Calculated properties

We ran PBEsol+U on the lutetium titanium silicide LuTiSi (space group P4/nmm, tetragonal) and found that its unit cell volume (Z = 2) is 113.3 Å³.
When Hg4Te3Se (space group P-43m) is calculated with r²SCAN+D3(BJ)-ATM, the volume of the unit cell (8 atoms) is 268.1 Å³ and the volume per atom is 33.51 Å³.
We ran DFT (r2SCAN) on Y$_{3}$Mg$_{3}$RhPd$_{2}$ intermetallic (space group P$\bar{6}$2m, hexagonal) and found that its volume of the unit cell (Z = 1) is 192.2 Å³.
When the gallium chromium sulfide GaCrS$_{2}$ (space group R3m, rhombohedral) is calculated with r²SCAN+rVV10, the conventional cell volume (hexagonal axes) is 219.6 Å³ and the number of formula units Z is 3.
When sodium hexafluorostannate (space group P$\bar{3}$1m, trigonal) is calculated with DFT-PBEsol, the cell volume is 123.9 Å³ and the number of formula units Z is 1.
When the lead mercury sulfide Pb$_{2}$HgS$_{3}$ (space group P$\bar{3}$m1, trigonal) is calculated with DFT-PBE, the cell volume (12 atoms) is 301.0 Å³ and the volume per atom is 25.08 Å³.
When RuPb$_{2}$ intermetallic (space group P4$_{2}$/mnm, tetragonal) is calculated with DFT-PBEsol, the cell volume V (6 atoms) is 153.3 Å³.
We ran DFT-PBEsol on MgCd3Zn2S6 (space group P3m1) and found that its unit-cell volume (12 atoms) is 270.3 Å³.
When SnSi3CGe3 (space group Pmm2) is calculated with hybrid DFT (HSE06), the conventional cell volume is 157.5 Å³ and the number of formula units Z is 1.
When NbV$_{5}$ intermetallic (space group C2/m, monoclinic) is calculated with hybrid DFT (HSE06), the cell volume V is 166.3 Å³ and the number of atoms in the cell is 12.
We ran hybrid DFT (HSE06) on In$_{2}$SeS (space group R3m, rhombohedral) and found that its cell volume (hexagonal axes) is 301.0 Å³ and its number of formula units Z is 3.
When wurtzite aluminum arsenide (space group P6$_{3}$mc, hexagonal) is calculated with MACE-MPA-0+D3(BJ) (machine-learned potential), the unit-cell volume is 91.60 Å³ and the number of atoms in the cell is 4.